Calculated properties

Calculations on Cu3(PO4)2 (P-1) with r2SCAN+U yield a conventional cell volume of 140.9 Å³ and a number of formula units Z of 1.
With DFT-PBE, we obtain for TiLi2GeO5 (P4/nmm, No. 129) a cell volume (18 atoms) of 200.9 Å³.
Calculations on TiZrGe2 (Pmmn, No. 59) with DFT-PBE yield a unit-cell volume of 143.6 Å³ and a number of formula units Z of 2.
Calculations on BiTlSe2 (R3m, No. 160) with DFT-PBEsol yield a volume of the unit cell (hexagonal axes) of 349.5 Å³, a number of formula units Z of 3 and a volume per atom of 29.13 Å³.
With PBE+U, we obtain for Zn2V3O8 (P31c) a unit-cell volume (Z = 2) of 289.9 Å³ and a volume per atom of 11.15 Å³.
Calculations on rock-salt CsCl (Fm-3m, No. 225) with PET-OMAD-S (machine-learned potential) yield a volume of the unit cell (Z = 4) of 326.9 Å³.
Calculations on Zn2CuBa (R-3m, No. 166) with WC yield a unit-cell volume (hexagonal axes) of 271.5 Å³ and a number of formula units Z of 3.
Calculations on C7H5As (Pc, No. 7) with HSE06+D3 yield a unit cell volume (26 atoms) of 337.3 Å³ and a volume per atom of 12.97 Å³.
With r2SCAN+U, we obtain for ZrTiO3 (R-3m) a cell volume (hexagonal axes) of 343.5 Å³, a number of atoms in the cell of 30 and a volume per atom of 11.45 Å³.
With DFT-PBEsol, we obtain for Hf2NbN3 (Immm) a volume of the unit cell (Z = 2) of 132.7 Å³ and a volume per atom of 11.06 Å³.
Calculations on MoWCo4Ni2 (Cmmm) with EAM (force field) (remark: doubtful: it relaxed to a cell whose proportions differ from the given one's by over 8%) yield a unit-cell volume (16 atoms) of 193.7 Å³ and a volume per atom of 12.11 Å³.
With DFT-r2SCAN, we obtain for RuO2 (Pa-3, No. 205) a unit-cell volume (Z = 4) of 113.7 Å³.